Computed values

r²SCAN predicts that Ga4Rh2Ba3 (space group #12) has a ρλ along the worst axis of 44.5 ×10⁻¹⁶ Ω m².
GW (G0W0@PBEsol) predicts that BaMoO4 (barium molybdate) (space group #63) (same cell size and shape as SrMoO4) has a theoretical energy gap of 6.13 eV. In the lab, unstrained BaMoO4 (scheelite, I41/a) shows an optical gap of 4.47 eV (powder, ball-milled 30 min at 850 rpm, crystallite size 27 nm, UV-Vis absorption).
HISS gives ilmenite-type zinc metastannate (+1.2% axial strain in the [0001] direction) a wavenumber of the lowest-lying optical phonon at the Brillouin zone centre (negative if imaginary) of 116.4 cm⁻¹.
r²SCAN gives TaFeIrGa (space group F-43m) a wavelength of the reflectance dip of 460 nm and a dip reflectance of 45 %.